DFT results

La<sub>2</sub>Cu<sub>5</sub>Ga<sub>3</sub> (Ibam) was studied in r²SCAN, where its La 5d PDOS at E<sub>F</sub> (states/eV/La atom) equals 1.22, its La 4f PDOS at E<sub>F</sub> (states/eV/La atom) equals 0.099, its Cu 3d PDOS at E<sub>F</sub> (states/eV/Cu atom) equals 0.16, its Ga 4s PDOS at E<sub>F</sub> (states/eV/Ga atom) equals 0.059 and its Ga 4p PDOS at E<sub>F</sub> (states/eV/Ga atom) equals 0.91.
Within r²SCAN, La<sub>3</sub>ScP<sub>5</sub> (P6<sub>3</sub>/mcm) is found to have a La 5d PDOS at E<sub>F</sub> (states/eV/La atom) of 0.075, a La 4f PDOS at E<sub>F</sub> (states/eV/La atom) of 0.058, a Sc 3d PDOS at E<sub>F</sub> (states/eV/Sc atom) of 0.099 and a P 3p PDOS at E<sub>F</sub> (states/eV/P atom) of 0.37.
Within r²SCAN, Ba<sub>3</sub>Ni<sub>2</sub>Al<sub>2</sub> (Pbcm) is found to have a Ba 5d PDOS at E<sub>F</sub> (states/eV/Ba atom) of 0.59, a Ni 3d PDOS at E<sub>F</sub> (states/eV/Ni atom) of 0.53 and an Al 3p PDOS at E<sub>F</sub> (states/eV/Al atom) of 0.85.
Within r²SCAN, Mg5Zn3 (I4/mmm) is found to have a Zn 3d PDOS at E<sub>F</sub> (states/eV/Zn atom) of 0.005.